Simulation summary

Task: estimate the DFT (r2SCAN) result for Al1 Fe2 Ge1 in Fm-3m, No. 225.
Answer: volume of the conventional unit cell (16 atoms) 187.4 Å³

Q: What does hybrid DFT (HSE06) give for Cu2 Mg1 S4 Si1 in I-42m, No. 121?
A: The unit cell volume is 301.9 Å³ and the number of atoms in the cell is 16.

Q: What does DFT (r2SCAN) give for V2NbN3 in P-6?
A: The unit-cell volume is 60.52 Å³ and the number of atoms in the cell is 6.

Task: estimate the DFT (r2SCAN) result for Sc2TiO2S2 in P63/mmc.
Answer: unit cell volume (14 atoms) 197.4 Å³ and volume per atom 14.10 Å³

Q: What does DFT (r2SCAN) give for Ag2 Ca3 Si4 in C2/m, No. 12?
A: The volume of the conventional unit cell (18 atoms) is 393.3 Å³.

Q: What does rev-vdW-DF2 give for InOI in Pmmn?
A: The volume of the unit cell (Z = 2) is 147.2 Å³.

Task: estimate the DFT (r2SCAN) result for CuHg2BSe4 in I-42m.
Answer: cell volume 362.7 Å³ and number of atoms in the cell 16

Q: What does DFT-PBEsol give for Al1 Ga1 Nb2 in Fdd2, No. 43?
A: The conventional cell volume is 524.1 Å³ and the number of formula units Z is 8.

Q: What does HSE06+D3(BJ) give for Hf1 Mo2 S8 W1 in P-6m2, No. 187?
A: The conventional cell volume is 211.6 Å³ and the number of formula units Z is 1.

Q: What does DFT-PBEsol give for Cu1 O2 Pt1 in P2/m, No. 10?
A: The volume of the conventional unit cell is 94.40 Å³ and the number of formula units Z is 2.

Task: estimate the DFT (r2SCAN) result for CsZr2(PO4)3 in R-3c.
Answer: cell volume (hexagonal axes) 1615 Å³, number of formula units Z 6 and volume per atom 14.95 Å³

Task: estimate the r2SCAN+U result for cubic SrVO3 in Pm-3m.
Answer: cell volume 56.80 Å³, number of atoms in the cell 5 and volume per atom 11.36 Å³

Q: What does r2SCAN+rVV10 give for Na1 Ta1 Te2 in P63/mmc, No. 194?
A: The cell volume V is 198.5 Å³ and the number of atoms in the cell is 8.

Task: estimate the mBEEF result for Ag1 Ba1 Si3 in I4mm, No. 107.
Answer: cell volume (Z = 2) 206.9 Å³

Task: estimate the mBEEF result for C1 N1 Nb1 V1 in I41md, No. 109.
Answer: unit cell volume 158.5 Å³, number of atoms in the cell 16 and volume per atom 9.907 Å³

Task: estimate the DFT-PBEsol result for Ag1 Cl2 Na1 in Pmmn, No. 59.
Answer: volume of the conventional unit cell (Z = 2) 168.1 Å³ and volume per atom 21.02 Å³

Task: estimate the PBE0 result for silver pyrovanadate in Pbca, No. 61 (remark: it relaxed far from the starting structure).
Answer: unit cell volume 3282 Å³, number of atoms in the cell 208 and volume per atom 15.78 Å³

Q: What does DFT-PBEsol give for CsKCa2P2 in Pmmm?
A: The unit cell volume is 208.9 Å³, the number of atoms in the cell is 6 and the volume per atom is 34.81 Å³.

Q: What does rev-vdW-DF2 give for Se2 W5 in I4/mmm, No. 139?
A: The volume of the unit cell is 243.3 Å³, the number of atoms in the cell is 14 and the volume per atom is 17.38 Å³.

Q: What does PET-OMAD-S+D3(BJ) (machine-learned potential) give for Ge1 O8 Si2 Sn1 in P2/m, No. 10?
A: The unit cell volume is 109.7 Å³ and the number of formula units Z is 1.

Q: What does DFT (LDA) give for CuAu-ordered InGaSb2 in P-4m2?
A: The cell volume V (4 atoms) is 122.9 Å³ and the volume per atom is 30.72 Å³.

Q: What does DFT-PBEsol give for fcc cobalt?
A: The unit cell volume (4 atoms) is 41.53 Å³.

Task: estimate the DFT (r2SCAN) result for NaHg in Fd-3m.
Answer: cell volume V 379.4 Å³ and number of atoms in the cell 16

Task: estimate the DFT-PBEsol result for wurtzite magnesium sulfide.
Answer: conventional cell volume 90.04 Å³ and number of formula units Z 2